DFT results

With WC, we obtain for PdBaO₃ in P6₃/mmc, no. 194 a volume of the unit cell of 144.9 Å³ and a number of atoms in the cell of 10. Calculations on CaI₂ in P6̄2m, no. 189 with r2SCAN+D3(BJ)-ATM yield a volume of the unit cell (Z = 3) of 310.0 Å³.